When β-rhenium dioxide is calculated with DFT-r2SCAN, the vibrational Helmholtz energy A_vib at 50 K is 79 meV atom⁻¹, the vibrational Helmholtz energy A_vib at 100 K is 78 meV atom⁻¹, the vibrational Helmholtz energy A_vib at 200 K is 72 meV atom⁻¹, the vibrational Helmholtz energy A_vib at 298 K is 60 meV atom⁻¹, the vibrational Helmholtz energy A_vib at 600 K is -12 meV atom⁻¹ and the vibrational Helmholtz energy A_vib at 1000 K is -160 meV atom⁻¹.
We ran r2SCAN+rVV10 on the tetragonal AlInP2(001) [zincblende (100)]/orthorhombic Ca3Ti2O7(100) interface and found that its work of separation is 1.16 J/m², its shortest film–substrate distance is 2.16 Å and its interface dipole potential is 1.95 eV.
When the (110) facet of Ni3Si2 [Cmcm, orthorhombic] (without spin polarization) is calculated with DFT-r2SCAN, the work function φ is 4.92 eV.
When CsCuC2 [P4/mmm] is calculated with DFT-PBEsol, the calculated minimum direct energy gap is 1.606 eV.
When BaSe2Mo2O11 [Cmc21, orthorhombic] is calculated with optB88-vdW, the atomic volume is 15.7 Å³/atom.
We ran r2SCAN with HSE06 band edges on ScGe on BeTe(001) (remark: this method failed its lab check) and found that its φBn is 1.08 eV and its φBp is 1.33 eV.
When Na3Li3CdI8 [R-3m, rhombohedral] is calculated with r2SCAN+rVV10, the ΔEf is -1.27 eV/atom.
When Zr(NH3)F4 [P-1, triclinic] is calculated with r2SCAN+rVV10, the modulus of rigidity (G) is 23.8 GPa, the E-modulus is 59.9 GPa, the transverse contraction ratio is 0.26, the D_calc is 3.55 g/cc, the B is 40.5 GPa and the universal anisotropy index A^U is 0.95.
When Ba2GaSbO6 [Fm-3m] is calculated with DFT-r2SCAN, the electron effective mass m* is 0.19 m_e.
We ran DFT-r2SCAN on TiMoZn4 [F-43m, cubic] and found that its imaginary part of the dielectric constant due to interband transitions at 0.5 eV is 67, its imaginary part of the dielectric constant due to interband transitions at 0.75 eV is 44, its imaginary part of the dielectric constant due to interband transitions at 1 eV is 44, its imaginary part of the dielectric constant due to interband transitions at 1.25 eV is 28, its imaginary part of the dielectric constant due to interband transitions at 1.5 eV is 26 and its imaginary part of the dielectric constant due to interband transitions at 2 eV is 25.
When the Mössbauer signal from 99Ru nuclei in Ca2Ru2Al [Immm, orthorhombic] is calculated with DFT-r2SCAN, the chemical isomer shift of Ru relative to ruthenium metal is 0.09 mm/s, the quadrupole coupling eQV_zz at the Ru site is 0.76 mm/s, the principal component of the electric field gradient at the ruthenium site is 9.83 ×10²¹ V/m² and the asymmetry parameter of the electric field gradient at Ru is 0.27.
We ran DFT-r2SCAN on Y3Ni2 [Cmmm, orthorhombic] and found that its mean Bader effective charge QB of Y is 1.04 e and its mean Bader effective charge QB of Ni is -1.55 e.
We ran r2SCAN+rVV10 on Sr4Bi2S [Cmce, orthorhombic] and found that its principal component of the electric field gradient at the bismuth site is -18.0 ×10²¹ V/m², its asymmetry parameter of the electric field gradient at Bi is 0.54, its Bi quadrupolar coupling constant CQ (absolute value) is 183 MHz, its Bi NQR frequency ν_NQR (highest line) is 29.8 MHz, its principal component of the electric field gradient at the sulfur site is 3.64 ×10²¹ V/m² and its asymmetry parameter of the electric field gradient at S is 0.46.
When amorphous Sb23As17P9Se51 is calculated with r2SCAN+rVV10 (remark: a learned potential made the glass), the material density is 4.826 g/cc, the E-modulus is 20.375 GPa, the CN_avg is 2.580, the bond length averaged over all bonds is 2.537 Å and the energy of formation is -0.075 eV/atom.
When MnSbO4 [Pbcn, orthorhombic] is calculated with r2SCAN+U, the calculated band gap is 0.78 eV.
When Ca3TaO6 [C2/m] is calculated with DFT-r2SCAN, the ΔEf is -3.04 eV/atom.